Computed values

## Sm₃Ni₂B₂N₃(112) (space group I4/mmm), nonmagnetic calculation
r²SCAN results
electron work function: 2.76 eV

## SrSi6N8 (space group Imm2), P on N's site, site 4c at 0.21 0 0.56
r2SCAN with HSE06 band edges results
no. of unpaired e⁻ (charge +2): 0.00
no. of unpaired e⁻ (charge +1): 1
no. of unpaired e⁻ (charge 0): 0.00

## CaW2O2(PO4)2 (space group Fddd)
r2SCAN+U results
T_ord (mean field): 560 K
Curie–Weiss θ: 560 K
energy width of the spin-wave spectrum: 356 meV

## melt-quenched amorphous (HfO₂)₀.₆₇₅(Ta₂O₅)₀.₂₀₅(BaO)₀.₁₂
r2SCAN with HSE06's shift results
remark: a learned potential made the glass
computed Tauc-plot optical bandgap: 4.874 eV
optical constant n at 633 nm: 2.072

## hexagonal Mg₃BN₃, +1.6% (10-10) biaxial strain, out-of-plane dimension fixed
PET-OMat-S (machine-learned potential) results
ΔE vs. the undeformed cell: 4.700 meV per atom
average in-plane stress (σ_xx + σ_yy)/2 (tensile > 0): 3.578 GPa

## MgAg₂SnSe₄ (space group I-4)
r²SCAN results
E_form: -0.59 eV per atom

## MgCd₂ZnSO₃ (space group Pm), [010] axis strained uniaxially by +0.8%
GGA-PBEsol results
lowest zone-center optical phonon frequency (negative if imaginary): 61.26 cm-1

## SrCoN (space group P42/mmc)
HSE results
computed energy gap: 0.62 eV

## SrIn2As2 (space group P2/m)
r2SCAN+rVV10 results
E_form: -0.78 eV per atom

## SrMg₃Ga (space group Cmcm)
PET-MAD-S 1.6 (machine-learned potential) results
cell volume per atom: 26.7 Å^3/atom

## NaTlO2 (space group R3m)
SOGGA results
remark: doubtful
⟨ε_∞⟩: 5.137
isotropically averaged refractive index n(λ → ∞): 2.267

## SiBr₂Cl (space group C2/m)
r2SCAN+rVV10, harmonic results
remark: relaxed again to a volume 9% smaller than its try's
lowest zone-centre optical mode frequency calculated with r2SCAN (negative if imaginary): 23 cm-1
highest Γ-point phonon frequency without LO-TO splitting (r2SCAN): 589 cm-1
ω_min at cell-doubling q-points (r2SCAN, negative if imaginary): 20 cm-1
frequency of the leading phonon instability in r²SCAN (negative, 0 if no mode is unstable): 0 cm-1
upper limit of the r2SCAN phonon spectrum: 591 cm-1
average phonon frequency (r2SCAN): 195 cm-1

## Nb₂Ru₃Sn₂ (space group R3m), p-type conduction
HSE06 + spin-orbit coupling results
thermoelectric power (TEP) at 600 K with doping of 1e+18 per cubic centimetre: 632 μV K⁻¹
thermoelectric power (TEP) at 600 K with doping of 1e+19 per cubic centimetre: 465 μV K⁻¹
thermoelectric power (TEP) at 600 K with doping of 1e+20 per cubic centimetre: 272 μV K⁻¹
thermoelectric power (TEP) at 600 K with doping of 1e+21 per cubic centimetre: 98 μV K⁻¹

## Li4Cr3V3O12 (space group P-1)
r2SCAN+U results
spin splitting between the valence band edges: 0.48 eV
fully spin-polarised energy range at the bottom of the conduction band: 0.70 eV

## CmCoH₄ (space group Cmcm)
r²SCAN results
H 1s orbital occupancy per atom: 1.2
H 1s-band center vs. VBM (occupied states): -5.92 eV

## Ru3CoAl4 (space group I4/mmm)
GGA-PBEsol results
cell volume per atom: 12.7 Å^3/atom

## YWC₂(101) (space group Pnma), Y termination above C and Y
r²SCAN results
electron work function: 2.70 eV

## Cu2Al2TeSe3 (space group C2)
r²SCAN results
remark: signs depend on the cell's orientation
piezoelectric coefficient e14: 0.01 C/m²
piezoelectric coefficient e16: 0.01 C/m²
piezoelectric coefficient e21: 0.04 C/m²
piezoelectric coefficient e22: -0.01 C/m²
piezoelectric coefficient e23: -0.01 C/m²
piezoelectric coefficient e25: -0.01 C/m²

## BaLaSi₂ (space group Cmcm)
r²SCAN results
mean Ba Bader volume: 32.6 Å3
mean La Bader volume: 28.6 Å3
mean Si Bader volume: 28.6 Å3

## In2TeS4 (space group I4/m)
r2SCAN+rVV10 results
E_form: -0.50 eV per atom

## VRuGe (space group P-6m2), on the lattice of NbRuGe
HSE12s results
electronic DOS in a window of about ±0.2 eV centered on the Fermi energy: 0.557 states/eV per atom
Fermi-surface average of v_F: 5.029 10⁵ m/s

## Mg3V2O8 (space group R-3m)
r²SCAN results
κ_L along the highest-κ direction at 300 K (r2SCAN, BTE): 10.27 W m⁻¹ K⁻¹

## Hf₂RuB₂ (space group P4/mbm)
r²SCAN results
small-sphere absorption in water over the 400–700 nm range: 11 μm²/μm³
small-sphere absorption in water over the 700–1350 nm range: 3.1 μm²/μm³

## In3AlP3Sb (space group R3m), +3.38% shear strain between [0001] and [11-20]
HSE results
computed min. direct gap: 0.161 eV